ordered Ga<sub>0.5</sub>Al<sub>0.5</sub>P<sub>0.25</sub>Sb<sub>0.25</sub>As<sub>0.5</sub> [Fmm2] / GFN1-xTB (tight binding) / cell volume 750.3 Å³ / number of atoms in the cell 32
LiMgVO<sub>4</sub> [Cmcm] / r²SCAN+rVV10 / cell volume 296.5 Å³ / number of atoms in the cell 28 / volume per atom 10.59 Å³
KLi<sub>2</sub>BO<sub>3</sub> [Pnma] / r2SCAN / conventional cell volume 325.1 Å³ / number of atoms in the cell 28
Na<sub>2</sub>BaSiS<sub>4</sub> [I-42m] / PBEsol / unit-cell volume 383.8 Å³ / number of formula units Z 2